First-principles data

orthorhombic EuH2 [Pnma], (210)-oriented surface; r2SCAN; surface energy 0.78 J/m2
triclinic C14H7NaO8 [P-1]; r2SCAN+rVV10; mean Bader charge (Na) 0.90 e; mean Bader charge (H) 0.34 e; mean Bader charge (C) 0.47 e; mean Bader charge (O) -1.24 e
tetragonal MoPt6Ag [P4/mmm]; r2SCAN; plasma frequency 3.60 eV; rms Fermi velocity 3.15 ×10⁵ m/s; resistivity times mean free path 13.5 ×10⁻¹⁶ Ω m²; lowest plasma frequency 2.66 eV; highest plasma frequency 3.98 eV; resistivity times mean free path along best axis 11.0 ×10⁻¹⁶ Ω m²
tetragonal BaTiO3 [P4mm], P on O's site, site 1b at 0.5 0.5 0.04; r2SCAN with HSE06 band edges (remark: further charges may be stable; By its imaginary polar vibration the perfect crystal would distort at 0 K, and these numbers are for the undistorted form); emission width at 300 K (hole capture at charge -1) 0.56 eV
Bi6FeNb3O18 [P1]; HSE06; sizes of the largest moments within atomic spheres (Fe) 3.92 μB; sizes of the largest moments within atomic spheres (O) 0.19 μB
Ni3Pt2Cu [C2/m]; r2SCAN; magnetisation 0.47 T; spin polarisation at Fermi level -71 %
monoclinic TiS3 [P2_1/m]; PBEsol; formation energy -1.06 eV/atom
monoclinic C12H14CuN4O4 [P2_1]; r2SCAN+rVV10; other spins edge below the valence band top 0.59 eV; other spins edge above the conduction band bottom 2.27 eV
orthorhombic USI3 [Imma]; r2SCAN+rVV10; energy above hull 92 meV/atom; cohesive energy 3.68 eV/atom; density 5.33 g/cm³; formation energy with spin-orbit coupling -1.014 eV/atom
trigonal KLiSeCl6 [P312]; r2SCAN+rVV10; energy above hull 51 meV/atom; cohesive energy 2.71 eV/atom; density 2.34 g/cm³
orthorhombic La2CuSbS5 [Ima2], (100)-oriented surface, terminated by half a plane of S, with LaCu beneath, from the bulk band edges; HSE06; surface ionization energy 6.64 eV
monoclinic AuSbOSe [P2_1]; r2SCAN; formation energy -0.57 eV/atom